Calculated properties

Compound & Symmetry & System & Method & Result & measured \\
\hline
triclinic RbNTeO$_{3}$F$_{4}$ & #2 & - & r2SCAN shifted to the HSE06 gap & refractive index at 589 nm in a direction 24° from the a axis 1.51; refractive index (589 nm, 11° from c) 1.64; index of refraction at 589 nm along a principal axis tilted 47° from b 1.67 & - \\
trigonal MgSiN$_{2}$ & #156 & on the lattice of MgGeN2 & HSEsol & calculated electronic band gap 2.31 eV & unstrained MgSiN2 (Pna21): band gap 5.6 eV (X-ray emission and absorption) \\
GdPd2Si & Pnma & - & DFT-r2SCAN & shear modulus of elasticity 47 GPa; elastic modulus 126 GPa & - \\
orthorhombic Sr$_{2}$Pt$_{2}$Ge & #43 & - & DFT-r2SCAN & imaginary part of the interband dielectric function at 0.5 eV 50; imaginary part of the interband dielectric function at 0.75 eV 31; imaginary part of the interband dielectric function at 1 eV 34; imaginary part of the interband dielectric function at 1.25 eV 28; imaginary part of the interband dielectric function at 1.5 eV 20; imaginary part of the interband dielectric function at 2 eV 13 & - \\